Q: What does revTPSS give for WAl4 in Cm?
A: The magnetic moment is 0.00 μ_B/atom.

Task: estimate the r2SCAN+U+rVV10 result for CsVSbI₆ in No. 149.
Answer: magnetic moment 0.00 μ_B/atom

Task: estimate the r2SCAN+rVV10 result for Ba₈Fe₃GaS₁₆ in No. 6 (remark: the magnetic order is undecided).
Answer: magnetic moment 0.16 μ_B/atom

Q: What does r2SCAN give for a (100) slab of Co₃Ga (roughly 7 angstroms thick)?
A: The magnetic moment is 1.29 μ_B/atom.

Q: What does r2SCAN give for Cr₅Ir₆Si in No. 71?
A: The magnetic moment is 0.00 μ_B/atom.

Q: What does B1WC give for SrCaNi₄F₁₂ in No. 12?
A: The magnetic moment is 0.44 μ_B/atom.

Task: estimate the r2SCAN result for Zr7TiN8 in Fm-3m.
Answer: magnetic moment 0.00 μ_B/atom

Q: What does r2SCAN+U give for Cu2MnO4 in Fdd2?
A: The magnetic moment is 0.00 μ_B/atom.

Task: estimate the r2SCAN+rVV10 result for Ba₂ZnSb₂ in No. 72.
Answer: magnetic moment 0.00 μ_B/atom

Task: estimate the r2SCAN result for V₃Rh₄Cu in No. 51.
Answer: magnetic moment 0.00 μ_B/atom

Q: What does r2SCAN give for CrFe₃Rh₄ in No. 123?
A: The magnetic moment is 1.68 μ_B/atom.

Q: What does r2SCAN give for Sr₂CrN₃ in No. 63?
A: The magnetic moment is 0.07 μ_B/atom.

Task: estimate the r2SCAN result for Ga₂GeTe in No. 122.
Answer: magnetic moment 0.00 μ_B/atom

Q: What does r2SCAN+rVV10 give for Sr₂ScSb₂ in No. 72?
A: The magnetic moment is 0.00 μ_B/atom.

Q: What does r2SCAN+rVV10 give for RuRhInSb₄ in No. 9?
A: The magnetic moment is 0.00 μ_B/atom.

Q: What does LDA give for TaCo₂In in No. 225?
A: The magnetic moment is 0.34 μ_B/atom.

Q: What does r2SCAN+rVV10 give for chalcopyrite ZnSiP₂?
A: The magnetic moment is 0.00 μ_B/atom.

Task: estimate the PBEsol+SOC result for CeScSi in I4/mmm.
Answer: magnetic moment 0.29 μ_B/atom

Task: estimate the r2SCAN+U result for Li3Mg2PuO6 in C2/m.
Answer: magnetic moment 0.00 μ_B/atom

Task: estimate the r2SCAN result for Fe₂Co in No. 164.
Answer: magnetic moment 2.45 μ_B/atom

Task: estimate the r2SCAN+rVV10 result for KTi₆Nb₃Pb₃Sn₂ in No. 107 (remark: the magnetic order is undecided).
Answer: magnetic moment 0.09 μ_B/atom

Task: estimate the r2SCAN+U result for perovskite RbMnF₃.
Answer: magnetic moment 0.00 μ_B/atom

Task: estimate the r2SCAN result for CuMg₂AlSe₄ in No. 121.
Answer: magnetic moment 0.00 μ_B/atom

Q: What does r2SCAN+U give for FeNbF₆ in No. 2?
A: The magnetic moment is 0.38 μ_B/atom.